We ran PET-OMAD-S (machine-learned potential) on Zn2SeTe (space group P3m1) and found that its volume of the conventional unit cell is 100.7 Å³, its number of formula units Z is 1 and its volume per atom is 25.18 Å³.
When AuSbS2 (space group P21) is calculated with r²SCAN+rVV10, the unit-cell volume (8 atoms) is 206.2 Å³.
We ran MACE-MPA-0 (machine-learned potential) on NiMn2Ta3 (space group Cmmm) and found that its cell volume V is 171.4 Å³ and its number of atoms in the cell is 12.
We ran Stillinger-Weber (force field) on HgCd3STe3 (space group Pm) and found that its cell volume is 251.6 Å³ and its number of atoms in the cell is 8.
When Cs2H2S (space group P4mm) is calculated with r²SCAN+rVV10, the cell volume V (5 atoms) is 134.8 Å³ and the volume per atom is 26.95 Å³.
We ran GGA-PBE on WNb3O8 (space group Pmmm) and found that its volume of the unit cell (12 atoms) is 141.7 Å³.
We ran r²SCAN on GdPt2Si (space group Pnma) and found that its unit cell volume (16 atoms) is 283.8 Å³.
We ran r²SCAN on Zr8N3O2 (space group C2/m) and found that its conventional cell volume (Z = 2) is 385.6 Å³.
We ran HSE on BaMgB2O5 (space group C2) and found that its volume of the unit cell is 239.4 Å³ and its number of formula units Z is 2.
When Pb3Se2Te (space group P-3m1) is calculated with PET-OMAD-S (machine-learned potential), the volume of the conventional unit cell is 180.1 Å³ and the number of atoms in the cell is 6.
When InRu4Mg5 (space group P4/mmm) is calculated with r²SCAN+SOC, the cell volume V is 163.2 Å³ and the number of formula units Z is 1.
When Hg5Cd3S8 (space group P3m1) is calculated with GGA-PBE, the volume of the unit cell is 416.3 Å³, the number of formula units Z is 1 and the volume per atom is 26.02 Å³.
We ran MACE-MPA-0 (machine-learned potential) on RhIrCuW (space group F222) and found that its unit cell volume is 224.5 Å³ and its number of atoms in the cell is 16.
When CrCo2Rh9 (space group P4/mmm) is calculated with r²SCAN, the unit cell volume is 160.2 Å³ and the number of atoms in the cell is 12.
When C4H12Cl2CoN20 (space group P4nc) is calculated with PET-OMat-S (machine-learned potential), the volume of the conventional unit cell (78 atoms) is 818.4 Å³.
When InSc4YN6 (space group P3m1) is calculated with HSE, the unit cell volume is 144.3 Å³ and the number of formula units Z is 1.